Simulation summary

B3 aluminum arsenide
functional: r2SCAN+D4
highest Γ phonon frequency (with NAC): 403 1/cm
LO(Γ) frequency: 403 1/cm
lab value: zone-centre LO phonon = 12.1 THz (cubic)